{"formula": "monoclinic Pb2BaTeO6", "sg": "P21/c, #14", "xc": "r2SCAN", "average Ba Bader charge [e]": 1.62, "average Pb Bader charge [e]": 1.35, "average Te Bader charge [e]": 3.39, "average O Bader charge [e]": -1.28}
{"formula": "tetragonal GaFe4Ti3", "sg": "P4/mmm, #123", "xc": "WC", "V/N [Å3/atom]": 12.3}
{"formula": "orthorhombic VCe2RaO5", "sg": "Immm, #71", "xc": "r²SCAN+U", "magnetization M [μ_B/atom]": 0.00}
{"formula": "orthorhombic Al2Ca3Si2", "sg": "Immm, #71", "xc": "r²SCAN + SOC", "remark": "The undoped crystal's own electrons and holes change the coefficient by 10 μV/K or more up to 10²¹ per cm³ at 300 K, up to 10²¹ at 600 K and up to 10²¹ at 900 K, and the second set's often at heavier doping and lower temperature too. Those values, of which some even have their sign reversed, hang on the overlap, and on giving electrons and holes the same relaxation time. r2SCAN can close a real gap. HSE06 gives these bands no gap", "intrinsic a-axis conductivity normalised by the relaxation time τ at room temperature [×10¹⁸ per Ω m s]": 210, "intrinsic a-axis conductivity normalised by the relaxation time τ at 600 K [×10¹⁸ per Ω m s]": 210, "intrinsic a-axis conductivity normalised by the relaxation time τ at 900 K [×10¹⁸ per Ω m s]": 210, "relaxation-time-normalized electrical conductivity of the undoped crystal parallel to the b axis at room temperature [×10¹⁸ per Ω m s]": 190, "relaxation-time-normalized electrical conductivity of the undoped crystal parallel to the b axis at 600 K [×10¹⁸ per Ω m s]": 190, "relaxation-time-normalized electrical conductivity of the undoped crystal parallel to the b axis at 900 K [×10¹⁸ per Ω m s]": 190}